Calculated properties

Q: What does PET-OMat-S (machine-learned potential) give for Ti3MnFe2 (P4/mmm)?
A: The unit cell volume (Z = 1) is 77.93 Å³.

Task: estimate the HSE06+D3 result for NaNbSe2 (#194).
Answer: unit cell volume 151.1 Å³ and number of formula units Z 2

Q: What does DFT-PBE give for In5GaN6 (#25)?
A: The unit cell volume is 183.6 Å³, the number of formula units Z is 1 and the volume per atom is 15.30 Å³.

Task: estimate the PET-MAD-S 1.6 (machine-learned potential) result for Sr2NH (#166).
Answer: unit cell volume (hexagonal axes) 237.6 Å³ and number of atoms in the cell 12

Task: estimate the DFT-r2SCAN result for ThS (Fm-3m).
Answer: unit cell volume 187.6 Å³ and number of atoms in the cell 8

Task: estimate the DFT-r2SCAN result for CaAl2C2 (#10) (remark: doubtful).
Answer: unit cell volume (5 atoms) 73.21 Å³

Q: What does DFT-PBEsol give for La2Ti4PdRh3 (#38) (remark: doubtful: it relaxed to a cell whose proportions differ from the given one's by over 8%)?
A: The unit cell volume is 390.7 Å³ and the number of atoms in the cell is 20.

Task: estimate the DFT-r2SCAN result for ZrTa4B10 (#187).
Answer: unit cell volume 147.8 Å³ and number of atoms in the cell 15

Q: What does vdW-DF-cx give for NaI (#225)?
A: The unit cell volume is 270.1 Å³ and the number of atoms in the cell is 8.

Task: estimate the DFT-PBEsol result for Fe6InGe (#123).
Answer: unit cell volume (8 atoms) 98.86 Å³

Q: What does DFT-r2SCAN give for Lu2ZrO4(SeO4) (#82)?
A: The unit cell volume (24 atoms) is 285.4 Å³.

Q: What does optB86b-vdW give for Ti2S3 (#166)?
A: The unit cell volume (hexagonal axes, 15 atoms) is 263.0 Å³ and the volume per atom is 17.53 Å³.

Task: estimate the DFT-HSE06 result for Li2MgS2 (#164).
Answer: unit cell volume (Z = 1) 79.85 Å³ and volume per atom 15.97 Å³

Q: What does PBE+D3(BJ) give for β-Sb2Te3?
A: The unit cell volume is 616.8 Å³ and the number of atoms in the cell is 20.

Q: What does DFT-r2SCAN give for Ag2InGe (Cmmm)?
A: The unit cell volume is 640.3 Å³ and the number of atoms in the cell is 32.

Task: estimate the DFT-r2SCAN result for K2NiCl4 (I4/mmm).
Answer: unit cell volume 359.4 Å³, number of atoms in the cell 14 and volume per atom 25.67 Å³